{"formula": "Ni₇SiAs₂", "sg": "I4/mmm, tetragonal", "xc": "PBEsol+DMFT", "coefficient of the T-linear term in the electronic heat capacity [mJ/(mol K²)]": 12.96}
{"formula": "Hf₂Fe₂Zn", "sg": "Immm, orthorhombic", "xc": "r²SCAN", "energy above the convex hull [meV per atom]": 184, "cohesive energy E_c [eV/atom]": 4.77, "total density of states (TDOS) at E_F [per eV per atom]": 0.80, "unenhanced Sommerfeld coefficient γ [mJ/(mol K²)]": 9.45, "ρ [g cm⁻³]": 11.08, "formation energy E_f calculated with spin–orbit coupling (SOC) [eV/atom]": -0.073}
{"formula": "PuPtGe", "sg": "Imm2, orthorhombic", "xc": "r²SCAN", "energy above the convex hull [meV per atom]": 9, "cohesive energy E_c [eV/atom]": 5.27, "total density of states (TDOS) at E_F [per eV per atom]": 0.41, "unenhanced Sommerfeld coefficient γ [mJ/(mol K²)]": 2.94, "ρ [g cm⁻³]": 14.09, "formation energy E_f calculated with spin–orbit coupling (SOC) [eV/atom]": -0.984}
{"formula": "Hf₂ZrNi₄As₄", "sg": "Pm, monoclinic", "xc": "r²SCAN", "energy above the convex hull [meV per atom]": 20, "cohesive energy E_c [eV/atom]": 5.22, "total density of states (TDOS) at E_F [per eV per atom]": 0.16, "unenhanced Sommerfeld coefficient γ [mJ/(mol K²)]": 4.2, "ρ [g cm⁻³]": 9.34, "formation energy E_f calculated with spin–orbit coupling (SOC) [eV/atom]": -0.807}
{"formula": "Pa₂BeB₁₀", "sg": "Cmmm, orthorhombic", "xc": "r2SCAN, harmonic", "first phonon band gap edge ratio from r2SCAN (upper/lower, 1 when there is no gap)": 1.88, "r2SCAN ZPE [meV per atom]": 105.7, "phonon entropy at 298 K calculated with r2SCAN [J/(mol K)]": 161}
{"formula": "Zr2Mn6B", "sg": "Fm-3m", "xc": "PBEsol+DMFT", "coefficient of the T-linear term in the electronic heat capacity [mJ/(mol K²)]": 93.33}
{"formula": "Cu₂Ag₂Au₃", "sg": "Cmmm, orthorhombic", "xc": "r²SCAN", "energy above the convex hull [meV per atom]": 40, "cohesive energy E_c [eV/atom]": 3.42, "total density of states (TDOS) at E_F [per eV per atom]": 0.27, "unenhanced Sommerfeld coefficient γ [mJ/(mol K²)]": 4.41, "ρ [g cm⁻³]": 13.84, "formation energy E_f calculated with spin–orbit coupling (SOC) [eV/atom]": -0.034}
{"formula": "ordered Ta₀.₅Nb₂.₅W₂", "sg": "P4/mmm, tetragonal", "xc": "r²SCAN", "energy above the convex hull [meV per atom]": 35, "cohesive energy E_c [eV/atom]": 7.22, "total density of states (TDOS) at E_F [per eV per atom]": 0.84, "unenhanced Sommerfeld coefficient γ [mJ/(mol K²)]": 9.85, "ρ [g cm⁻³]": 13.45, "formation energy E_f calculated with spin–orbit coupling (SOC) [eV/atom]": -0.015}
{"formula": "Ti₅Co₆Cu", "sg": "Immm, orthorhombic", "case": "(0 0 1) face, 6.0-Å-thick slab", "xc": "PBEsol+DMFT", "coefficient of the T-linear term in the electronic heat capacity [mJ/(mol K²)]": 46.06}
{"formula": "HfNi₆Ga₆", "sg": "Immm, orthorhombic", "xc": "r²SCAN", "energy above the convex hull [meV per atom]": 40, "cohesive energy E_c [eV/atom]": 4.38, "total density of states (TDOS) at E_F [per eV per atom]": 0.53, "unenhanced Sommerfeld coefficient γ [mJ/(mol K²)]": 16.2, "ρ [g cm⁻³]": 9.34, "formation energy E_f calculated with spin–orbit coupling (SOC) [eV/atom]": -0.435}
{"formula": "CaRuAsF", "sg": "P4/nmm, tetragonal", "case": "(1 0 0) face, 6.0-Å-thick slab", "xc": "PBEsol+DMFT", "coefficient of the T-linear term in the electronic heat capacity [mJ/(mol K²)]": 4.924}
{"formula": "amorphous Ge49S51", "xc": "r2SCAN+rVV10", "remark": "a learned potential made the glass", "vibrational entropy at 300 K [k_B per atom]": 3.96, "ZPE [meV per atom]": 36.4}
{"formula": "TiV3W2", "sg": "P-3m1", "xc": "r²SCAN", "energy above the convex hull [meV per atom]": 68, "cohesive energy E_c [eV/atom]": 5.76, "total density of states (TDOS) at E_F [per eV per atom]": 0.52, "unenhanced Sommerfeld coefficient γ [mJ/(mol K²)]": 7.38, "ρ [g cm⁻³]": 10.54, "formation energy E_f calculated with spin–orbit coupling (SOC) [eV/atom]": 0.015}
{"formula": "Pu₂Br₃F", "sg": "C2/m, monoclinic", "xc": "r2SCAN+rVV10", "energy above the convex hull [meV per atom]": 72, "cohesive energy E_c [eV/atom]": 4.36, "total density of states (TDOS) at E_F [per eV per atom]": 0.64, "unenhanced Sommerfeld coefficient γ [mJ/(mol K²)]": 9.00, "ρ [g cm⁻³]": 7.08, "formation energy E_f calculated with spin–orbit coupling (SOC) [eV/atom]": -2.155}
{"formula": "Zr₂CoRu", "sg": "P4/mmm, tetragonal", "xc": "r²SCAN", "energy above the convex hull [meV per atom]": 17, "cohesive energy E_c [eV/atom]": 6.10, "total density of states (TDOS) at E_F [per eV per atom]": 0.49, "unenhanced Sommerfeld coefficient γ [mJ/(mol K²)]": 4.60, "ρ [g cm⁻³]": 8.37}
{"formula": "Ni₅In₂Sn", "sg": "I4/mmm, tetragonal", "xc": "PBEsol+DMFT", "coefficient of the T-linear term in the electronic heat capacity [mJ/(mol K²)]": 18.856}
{"formula": "SrHf₄S₈", "sg": "C2/m, monoclinic", "xc": "r2SCAN+rVV10", "energy above the convex hull [meV per atom]": 24, "cohesive energy E_c [eV/atom]": 6.00, "total density of states (TDOS) at E_F [per eV per atom]": 0.33, "unenhanced Sommerfeld coefficient γ [mJ/(mol K²)]": 10.1, "ρ [g cm⁻³]": 5.43, "formation energy E_f calculated with spin–orbit coupling (SOC) [eV/atom]": -1.896}
{"formula": "Gd₄Ni₂Zn₃", "sg": "P2/m, monoclinic", "xc": "r²SCAN", "energy above the convex hull [meV per atom]": 24, "cohesive energy E_c [eV/atom]": 3.65, "total density of states (TDOS) at E_F [per eV per atom]": 0.58, "unenhanced Sommerfeld coefficient γ [mJ/(mol K²)]": 12.24, "ρ [g cm⁻³]": 8.32}
{"formula": "Ba₂SnO₂Se₂", "sg": "I4/mmm, tetragonal", "xc": "r²SCAN", "phonon entropy at 50 K [J/(mol K)]": 28.7, "phonon entropy at 100 K [J/(mol K)]": 86.8, "phonon entropy at 200 K [J/(mol K)]": 179.2, "phonon entropy at 298 K [J/(mol K)]": 242.2, "phonon entropy at 600 K [J/(mol K)]": 359.8, "phonon entropy at 1000 K [J/(mol K)]": 448.0}
{"formula": "Y₂Ru₄Ge₃P", "sg": "P4mm, tetragonal", "xc": "r²SCAN", "energy above the convex hull [meV per atom]": 1, "cohesive energy E_c [eV/atom]": 5.68, "total density of states (TDOS) at E_F [per eV per atom]": 0.43, "unenhanced Sommerfeld coefficient γ [mJ/(mol K²)]": 10.2, "ρ [g cm⁻³]": 8.08}
{"formula": "La₈As₃Se₅", "sg": "R3̄m, rhombohedral", "xc": "r2SCAN+rVV10", "energy above the convex hull [meV per atom]": 1, "cohesive energy E_c [eV/atom]": 5.69, "total density of states (TDOS) at E_F [per eV per atom]": 0.36, "unenhanced Sommerfeld coefficient γ [mJ/(mol K²)]": 13.4, "ρ [g cm⁻³]": 6.27}
{"formula": "NiAg₂Cu₄", "sg": "R3m, rhombohedral", "case": "(112̄0) face, 4.0-Å-thick slab", "xc": "PBEsol+DMFT", "coefficient of the T-linear term in the electronic heat capacity [mJ/(mol K²)]": 13.160}
{"formula": "Zr₂V₄Fe₃C₃", "sg": "C2/c, monoclinic", "xc": "r²SCAN", "energy above the convex hull [meV per atom]": 48, "cohesive energy E_c [eV/atom]": 6.06, "total density of states (TDOS) at E_F [per eV per atom]": 0.59, "unenhanced Sommerfeld coefficient γ [mJ/(mol K²)]": 16.6, "ρ [g cm⁻³]": 6.60}
{"formula": "ordered Sr₁.₅Ca₃.₅Pt₂", "sg": "C2/m, monoclinic", "xc": "r²SCAN", "energy above the convex hull [meV per atom]": 97, "cohesive energy E_c [eV/atom]": 3.66, "total density of states (TDOS) at E_F [per eV per atom]": 0.59, "unenhanced Sommerfeld coefficient γ [mJ/(mol K²)]": 9.73, "ρ [g cm⁻³]": 5.21, "formation energy E_f calculated with spin–orbit coupling (SOC) [eV/atom]": -0.585}